Computed values

RhTa2Ti5 (Fmm2, no. 42) by r²SCAN => E_above_hull 122 meV atom⁻¹, cohesive energy 5.73 eV atom⁻¹, electronic density of states at the Fermi level N(EF) 1.28 per eV per atom, unrenormalised electronic heat capacity coefficient 24.16 mJ/(mol K²), density 8.82 g cm⁻³, DFT+SOC formation energy -0.136 eV atom⁻¹
Ag5Cu2 (I4/mmm, no. 139) by r²SCAN => E_above_hull 45 meV atom⁻¹, cohesive energy 3.12 eV atom⁻¹, electronic density of states at the Fermi level N(EF) 0.27 per eV per atom, unrenormalised electronic heat capacity coefficient 4.48 mJ/(mol K²), density 10.12 g cm⁻³
Bi6In2Sr5 (Pbam, no. 55) by r2SCAN+rVV10 => E_above_hull 0.0 meV atom⁻¹, cohesive energy 3.19 eV atom⁻¹, electronic density of states at the Fermi level N(EF) 0.019 per eV per atom, unrenormalised electronic heat capacity coefficient 0.5 mJ/(mol K²), density 6.90 g cm⁻³, DFT+SOC formation energy -0.853 eV atom⁻¹
Ca3Sn3Zn8 (Immm, no. 71) by r²SCAN => E_above_hull 110 meV atom⁻¹, cohesive energy 2.28 eV atom⁻¹, electronic density of states at the Fermi level N(EF) 0.35 per eV per atom, unrenormalised electronic heat capacity coefficient 11.6 mJ/(mol K²), density 5.76 g cm⁻³, DFT+SOC formation energy -0.297 eV atom⁻¹
Ga8Ni3Pt2 (Cmmm, no. 65) by r²SCAN => E_above_hull 63 meV atom⁻¹, cohesive energy 4.15 eV atom⁻¹, electronic density of states at the Fermi level N(EF) 0.37 per eV per atom, unrenormalised electronic heat capacity coefficient 11.2 mJ/(mol K²), density 9.51 g cm⁻³, DFT+SOC formation energy -0.448 eV atom⁻¹
Ir4MgTi3 (R-3m, no. 166) by r²SCAN => E_above_hull 56 meV atom⁻¹, cohesive energy 6.39 eV atom⁻¹, electronic density of states at the Fermi level N(EF) 0.74 per eV per atom, unrenormalised electronic heat capacity coefficient 13.92 mJ/(mol K²), density 13.06 g cm⁻³, DFT+SOC formation energy -0.840 eV atom⁻¹
FeN4Zr6 (Cmcm, no. 63) by r²SCAN => E_above_hull 26 meV atom⁻¹, cohesive energy 6.72 eV atom⁻¹, electronic density of states at the Fermi level N(EF) 0.38 per eV per atom, unrenormalised electronic heat capacity coefficient 9.8 mJ/(mol K²), density 7.13 g cm⁻³
Ni2Y2Zn (Immm, no. 71) by r²SCAN => E_above_hull 0.0 meV atom⁻¹, cohesive energy 4.23 eV atom⁻¹, electronic density of states at the Fermi level N(EF) 0.59 per eV per atom, unrenormalised electronic heat capacity coefficient 6.90 mJ/(mol K²), density 6.55 g cm⁻³
N3Y4 (I4/mmm, no. 139) by r²SCAN => E_above_hull 69 meV atom⁻¹, cohesive energy 6.02 eV atom⁻¹, electronic density of states at the Fermi level N(EF) 0.29 per eV per atom, unrenormalised electronic heat capacity coefficient 4.83 mJ/(mol K²), density 5.56 g cm⁻³
Al3Co2PtZr3 (P-62m, no. 189) by r²SCAN => E_above_hull 19 meV atom⁻¹, cohesive energy 5.49 eV atom⁻¹, electronic density of states at the Fermi level N(EF) 0.50 per eV per atom, unrenormalised electronic heat capacity coefficient 10.71 mJ/(mol K²), density 7.45 g cm⁻³, DFT+SOC formation energy -0.711 eV atom⁻¹
NiPd6Pt (P4/mmm) by r²SCAN => E_above_hull 37 meV atom⁻¹, cohesive energy 4.37 eV atom⁻¹, electronic density of states at the Fermi level N(EF) 1.21 per eV per atom, unrenormalised electronic heat capacity coefficient 22.80 mJ/(mol K²), density 12.74 g cm⁻³, DFT+SOC formation energy 0.000 eV atom⁻¹
B2GaNi5Sc2 (P4/mbm, no. 127) by r²SCAN => E_above_hull 53 meV atom⁻¹, cohesive energy 5.18 eV atom⁻¹, electronic density of states at the Fermi level N(EF) 0.66 per eV per atom, unrenormalised electronic heat capacity coefficient 15.5 mJ/(mol K²), density 6.85 g cm⁻³
Ir5Mo2Pd (Amm2, no. 38) by r²SCAN => E_above_hull 70 meV atom⁻¹, cohesive energy 6.62 eV atom⁻¹, electronic density of states at the Fermi level N(EF) 0.65 per eV per atom, unrenormalised electronic heat capacity coefficient 12.32 mJ/(mol K²), density 18.09 g cm⁻³, DFT+SOC formation energy -0.250 eV atom⁻¹
MoTi5Zn4 (P4/mmm, no. 123) by r²SCAN => E_above_hull 19 meV atom⁻¹, cohesive energy 3.72 eV atom⁻¹, electronic density of states at the Fermi level N(EF) 0.55 per eV per atom, unrenormalised electronic heat capacity coefficient 13.0 mJ/(mol K²), density 6.37 g cm⁻³
LaMg4Zn2 (Cmmm, no. 65) by r²SCAN => E_above_hull 3 meV atom⁻¹, cohesive energy 2.16 eV atom⁻¹, electronic density of states at the Fermi level N(EF) 0.55 per eV per atom, unrenormalised electronic heat capacity coefficient 9.10 mJ/(mol K²), density 3.83 g cm⁻³
Fe5Zn3 (Pmm2) by r²SCAN => E_above_hull 46 meV atom⁻¹, cohesive energy 3.44 eV atom⁻¹, electronic density of states at the Fermi level N(EF) 0.43 per eV per atom, unrenormalised electronic heat capacity coefficient 8.16 mJ/(mol K²), density 7.88 g cm⁻³
Ba2PtSi (R3m, no. 160) by r2SCAN+rVV10 => E_above_hull 90 meV atom⁻¹, cohesive energy 4.58 eV atom⁻¹, electronic density of states at the Fermi level N(EF) 0.74 per eV per atom, unrenormalised electronic heat capacity coefficient 7.00 mJ/(mol K²), density 5.69 g cm⁻³, DFT+SOC formation energy -0.720 eV atom⁻¹
Ba6GaSi2 (Immm, no. 71) by r²SCAN => E_above_hull 70 meV atom⁻¹, cohesive energy 3.05 eV atom⁻¹, electronic density of states at the Fermi level N(EF) 0.26 per eV per atom, unrenormalised electronic heat capacity coefficient 5.49 mJ/(mol K²), density 4.23 g cm⁻³
CoNb2Se6 (C2/m, no. 12) by r2SCAN+rVV10 => E_above_hull 60 meV atom⁻¹, cohesive energy 4.59 eV atom⁻¹, electronic density of states at the Fermi level N(EF) 0.13 per eV per atom, unrenormalised electronic heat capacity coefficient 2.70 mJ/(mol K²), density 6.07 g cm⁻³
ZnGa3 (Pm-3m) by r²SCAN => E_above_hull 129 meV atom⁻¹, cohesive energy 2.37 eV atom⁻¹, electronic density of states at the Fermi level N(EF) 0.30 per eV per atom, unrenormalised electronic heat capacity coefficient 2.80 mJ/(mol K²), density 6.75 g cm⁻³
Ni2FeS4 (Imma) by r²SCAN => E_above_hull 33 meV atom⁻¹, cohesive energy 4.17 eV atom⁻¹, electronic density of states at the Fermi level N(EF) 0.37 per eV per atom, unrenormalised electronic heat capacity coefficient 6.09 mJ/(mol K²), density 4.86 g cm⁻³; vs experiment: Ni2FeS4 (violarite, Fd-3m): density 4.8 g/cm³
C3Fe17Y2 (R-3m, no. 166) by r²SCAN => E_above_hull 49 meV atom⁻¹, cohesive energy 5.07 eV atom⁻¹, electronic density of states at the Fermi level N(EF) 0.52 per eV per atom, unrenormalised electronic heat capacity coefficient 26.8 mJ/(mol K²), density 7.03 g cm⁻³
CuGe4Ir (I4/mcm, no. 140) by r²SCAN => E_above_hull 111 meV atom⁻¹, cohesive energy 4.45 eV atom⁻¹, electronic density of states at the Fermi level N(EF) 0.14 per eV per atom, unrenormalised electronic heat capacity coefficient 1.98 mJ/(mol K²), density 9.53 g cm⁻³, DFT+SOC formation energy -0.018 eV atom⁻¹
CaY2SnN (P4/mmm) by r²SCAN => E_above_hull 52 meV atom⁻¹, cohesive energy 4.87 eV atom⁻¹, electronic density of states at the Fermi level N(EF) 0.39 per eV per atom, unrenormalised electronic heat capacity coefficient 4.60 mJ/(mol K²), density 5.24 g cm⁻³, DFT+SOC formation energy -1.193 eV atom⁻¹
Nb2Fe3Ru (P63/mmc) by r²SCAN => E_above_hull 54 meV atom⁻¹, cohesive energy 5.61 eV atom⁻¹, electronic density of states at the Fermi level N(EF) 0.97 per eV per atom, unrenormalised electronic heat capacity coefficient 13.68 mJ/(mol K²), density 8.90 g cm⁻³
Ga9Sr3Zn2 (Immm, no. 71) by r²SCAN => E_above_hull 85 meV atom⁻¹, cohesive energy 2.81 eV atom⁻¹, electronic density of states at the Fermi level N(EF) 0.31 per eV per atom, unrenormalised electronic heat capacity coefficient 10.4 mJ/(mol K²), density 5.86 g cm⁻³
Hf2PtAs (P21/m) by r²SCAN => E_above_hull 102 meV atom⁻¹, cohesive energy 6.40 eV atom⁻¹, electronic density of states at the Fermi level N(EF) 0.38 per eV per atom, unrenormalised electronic heat capacity coefficient 3.60 mJ/(mol K²), density 13.87 g cm⁻³, DFT+SOC formation energy -1.086 eV atom⁻¹
Ba4TeAt4 (C2/m) by r2SCAN+rVV10 => E_above_hull 21 meV atom⁻¹, electronic density of states at the Fermi level N(EF) 0.48 per eV per atom, unrenormalised electronic heat capacity coefficient 10.17 mJ/(mol K²), density 5.98 g cm⁻³, DFT+SOC formation energy -1.577 eV atom⁻¹
InLa2Pt (Cmcm, no. 63) by r²SCAN => E_above_hull 47 meV atom⁻¹, cohesive energy 4.91 eV atom⁻¹, electronic density of states at the Fermi level N(EF) 0.80 per eV per atom, unrenormalised electronic heat capacity coefficient 7.56 mJ/(mol K²), density 8.27 g cm⁻³, DFT+SOC formation energy -0.912 eV atom⁻¹
Sb3Sn (R-3m, no. 166) by r2SCAN+rVV10 => E_above_hull 4 meV atom⁻¹, cohesive energy 2.97 eV atom⁻¹, electronic density of states at the Fermi level N(EF) 0.28 per eV per atom, unrenormalised electronic heat capacity coefficient 2.60 mJ/(mol K²), density 6.72 g cm⁻³, DFT+SOC formation energy 0.000 eV atom⁻¹
Ba6NPd2 (P21/c, no. 14) by r²SCAN => E_above_hull 49 meV atom⁻¹, cohesive energy 3.25 eV atom⁻¹, electronic density of states at the Fermi level N(EF) 0.73 per eV per atom, unrenormalised electronic heat capacity coefficient 15.57 mJ/(mol K²), density 5.14 g cm⁻³
AgY2Zn5 (Cmcm, no. 63) by r²SCAN => E_above_hull 38 meV atom⁻¹, cohesive energy 2.66 eV atom⁻¹, electronic density of states at the Fermi level N(EF) 0.49 per eV per atom, unrenormalised electronic heat capacity coefficient 9.12 mJ/(mol K²), density 6.71 g cm⁻³